Computed values

Crystal, Space group, Method, Result
LiAgPbF6, P312, r2SCAN+SOC, cell volume V 127.1 Å³; number of atoms in the cell 9
La3Cu2Sn3, Cmcm, r2SCAN, volume of the conventional unit cell 832.0 Å³; number of formula units Z 4